Computed values

| formula | space group | theory | result |
|---|---|---|---|
| PtPdMgSc | P4mm | DFT-r2SCAN | Sc 3d orbital occupancy per atom 1.8; occupied Sc 3d band center relative to the Fermi level -2.92 eV; Pd 4d orbital occupancy per atom 9.5; occupied Pd 4d band center relative to the Fermi level -3.47 eV; Pt 5d orbital occupancy per atom 9.2; occupied Pt 5d band center relative to the Fermi level -3.67 eV |
| Y₆PTe₃Se₂ | C2/m | r2SCAN+rVV10 | Y 4d orbital occupancy per atom 2.2; P 3p orbital occupancy per atom 3.8; occupied P 3p band center relative to the Fermi level -3.71 eV; Te 5s orbital occupancy per atom 1.6; occupied Te 5s band center relative to the Fermi level -12.56 eV; Te 5p orbital occupancy per atom 4.6 |
| InZn₂CsCl₆ | C2/c | r2SCAN+rVV10 | Cs 5p orbital occupancy per atom 6.0; mean energy of the filled cesium 5p states measured from the valence band edge -7.71 eV; Zn 3d orbital occupancy per atom 10; mean energy of the filled zinc 3d states measured from the valence band edge -6.53 eV; In 5s orbital occupancy per atom 1.9; mean energy of the filled indium 5s states measured from the valence band edge -2.05 eV |
| Y₄Te₃Se | R3̄m | r2SCAN+rVV10 | Y 4d orbital occupancy per atom 2.3; Te 5s orbital occupancy per atom 1.6; occupied Te 5s band center relative to the Fermi level -12.95 eV; Te 5p orbital occupancy per atom 4.5; occupied Te 5p band center relative to the Fermi level -4.61 eV; Se 4p orbital occupancy per atom 4.5 |
| BiSr₂SbSe₅ | Cmc2₁ | r2SCAN+rVV10 | Se 4p orbital occupancy per atom 4.9; mean energy of the filled selenium 4p states measured from the valence band edge -3.23 eV |
| NaCrCO₇S | P2₁ | r2SCAN+U | Cr 3d orbital occupancy per atom 4.1; mean energy of the filled chromium 3d states measured from the valence band edge -1.99 eV; C 2p orbital occupancy per atom 1.4; mean energy of the filled carbon 2p states measured from the valence band edge -5.54 eV; S 3p orbital occupancy per atom 1.2; mean energy of the filled sulfur 3p states measured from the valence band edge -7.34 eV |
| ZrHfS | P3m1 | DFT-r2SCAN | Hf 5d orbital occupancy per atom 3.0; occupied Hf 5d band center relative to the Fermi level -2.55 eV; Zr 4d orbital occupancy per atom 3.1; occupied Zr 4d band center relative to the Fermi level -2.29 eV; S 3p orbital occupancy per atom 4.5; occupied S 3p band center relative to the Fermi level -6.10 eV |
| Al₄NiHo | Cmcm | DFT-r2SCAN | Ho 5d orbital occupancy per atom 2.4; occupied Ho 5d band center relative to the Fermi level -2.60 eV; Ni 3d orbital occupancy per atom 8.9; occupied Ni 3d band center relative to the Fermi level -2.63 eV; Al 3p orbital occupancy per atom 2.2; occupied Al 3p band center relative to the Fermi level -3.58 eV |
| Zr3FePd12 | P4/mmm | DFT-r2SCAN | Zr 4d orbital occupancy per atom 2.8; occupied Zr 4d band center relative to the Fermi level -3.39 eV; Fe 3d orbital occupancy per atom 6.3; occupied Fe 3d band center relative to the Fermi level -4.32 eV; Pd 4d orbital occupancy per atom 9.3; occupied Pd 4d band center relative to the Fermi level -3.32 eV |
| Ta₃IrK₂O₁₂ | R3̄m | DFT-r2SCAN | O 2p orbital occupancy per atom 4.9; occupied O 2p band center relative to the Fermi level -2.83 eV |
| RbNa2YCl6 | R3 | r2SCAN+rVV10 | Rb 4p orbital occupancy per atom 6.0; mean energy of the filled rubidium 4p states measured from the valence band edge -8.17 eV; Y 4d orbital occupancy per atom 1.6; Cl 3p orbital occupancy per atom 5.6; mean energy of the filled chlorine 3p states measured from the valence band edge -0.95 eV |
| C₁₂H₁₀N₂O₇S₂Zn₂ | P1̄ | r2SCAN+rVV10 | C 2p orbital occupancy per atom 2.7; mean energy of the filled carbon 2p states measured from the valence band edge -5.25 eV; O 2p orbital occupancy per atom 5.0; mean energy of the filled oxygen 2p states measured from the valence band edge -3.71 eV; S 3p orbital occupancy per atom 2.1; mean energy of the filled sulfur 3p states measured from the valence band edge -5.17 eV |
| La3RhO6 | R-3 | DFT-r2SCAN | O 2p orbital occupancy per atom 4.8; mean energy of the filled oxygen 2p states measured from the valence band edge -3.19 eV |
| monoclinic Ta₆S | - | DFT-r2SCAN | Ta 5d orbital occupancy per atom 4.0; occupied Ta 5d band center relative to the Fermi level -2.15 eV; S 3p orbital occupancy per atom 4.3; occupied S 3p band center relative to the Fermi level -6.89 eV |
| Cs₃RbTe₂O₆ | P3̄m1 | r2SCAN+rVV10 | Cs 5p orbital occupancy per atom 5.9; mean energy of the filled cesium 5p states measured from the valence band edge -6.68 eV; Rb 4p orbital occupancy per atom 5.9; mean energy of the filled rubidium 4p states measured from the valence band edge -8.62 eV; Te 5s orbital occupancy per atom 1.2; mean energy of the filled tellurium 5s states measured from the valence band edge -7.92 eV |
| Ni₄NaP₃ | P4/mmm | DFT-r2SCAN | Ni 3d orbital occupancy per atom 8.9; occupied Ni 3d band center relative to the Fermi level -2.49 eV; P 3p orbital occupancy per atom 3.9; occupied P 3p band center relative to the Fermi level -5.10 eV |
| NiFe₂ | Cmcm | DFT-r2SCAN | Fe 3d orbital occupancy per atom 6.7; occupied Fe 3d band center relative to the Fermi level -3.09 eV; Ni 3d orbital occupancy per atom 8.8; occupied Ni 3d band center relative to the Fermi level -2.70 eV |
| C₅H₅O₃N | P1̄ | r2SCAN+rVV10 | C 2p orbital occupancy per atom 2.6; mean energy of the filled carbon 2p states measured from the valence band edge -4.63 eV; H 1s orbital occupancy per atom 0.6; mean energy of the filled hydrogen 1s states measured from the valence band edge -4.98 eV; O 2p orbital occupancy per atom 4.5; mean energy of the filled oxygen 2p states measured from the valence band edge -4.20 eV |
| Sn₃Pt₁₂Nb | P4/mmm | DFT-r2SCAN | Nb 4d orbital occupancy per atom 4.0; occupied Nb 4d band center relative to the Fermi level -4.46 eV; Pt 5d orbital occupancy per atom 9.0; occupied Pt 5d band center relative to the Fermi level -3.91 eV; Sn 5s orbital occupancy per atom 1.4; occupied Sn 5s band center relative to the Fermi level -8.71 eV |
| Li4OCl2 | I4/mmm | DFT-r2SCAN | O 2p orbital occupancy per atom 5.5; mean energy of the filled oxygen 2p states measured from the valence band edge -0.47 eV; Cl 3p orbital occupancy per atom 5.7; mean energy of the filled chlorine 3p states measured from the valence band edge -2.67 eV |
| Cr₄Ti₂Ge₃C₃ | C2/c | DFT-r2SCAN | Ti 3d orbital occupancy per atom 2.9; occupied Ti 3d band center relative to the Fermi level -3.05 eV; Cr 3d orbital occupancy per atom 5.0; occupied Cr 3d band center relative to the Fermi level -2.82 eV; Ge 4s orbital occupancy per atom 1.4; occupied Ge 4s band center relative to the Fermi level -9.11 eV |
| KCrP4O12 | C2/m | r2SCAN+U | O 2p orbital occupancy per atom 4.9; mean energy of the filled oxygen 2p states measured from the valence band edge -3.71 eV |
| Ge₅As₂Te₈ | C2/m | r2SCAN+rVV10 | Ge 4s orbital occupancy per atom 1.8; occupied Ge 4s band center relative to the Fermi level -7.61 eV; Ge 4p orbital occupancy per atom 2.3; occupied Ge 4p band center relative to the Fermi level -4.03 eV; As 4s orbital occupancy per atom 1.9; occupied As 4s band center relative to the Fermi level -10.88 eV |
| InPd₅Se | P4/mmm | DFT-r2SCAN | Pd 4d orbital occupancy per atom 9.3; occupied Pd 4d band center relative to the Fermi level -3.03 eV; In 5s orbital occupancy per atom 1.1; occupied In 5s band center relative to the Fermi level -6.40 eV; In 5p orbital occupancy per atom 1.9; occupied In 5p band center relative to the Fermi level -3.98 eV |